First-principles data

[r2SCAN meta-GGA] YAgSnSe₃ in Cmcm, orthorhombic: closest Ag–Se contact distance = 2.59 Å, closest Y–Se contact distance = 2.89 Å, closest Sn–Se contact distance = 2.99 Å